{"formula": "AuSeBr", "sg": "P1̄", "xc": "HSE06+D3(BJ)", "unit-cell volume (Z = 2) [Å³]": 158.5, "volume per atom [Å³]": 26.41}
{"formula": "W₅Ir₂B₁₄", "sg": "Cmcm", "xc": "DFT (r2SCAN)", "unit cell volume (Z = 4) [Å³]": 787.1, "volume per atom [Å³]": 9.370}
{"formula": "Ta₅W₃", "sg": "P4/mmm", "xc": "r2SCAN+rVV10", "unit cell volume (Z = 1) [Å³]": 135.7}
{"formula": "Ga₂Se₂Te", "sg": "R3m", "xc": "r2SCAN+rVV10", "conventional cell volume (hexagonal axes, 15 atoms) [Å³]": 353.5}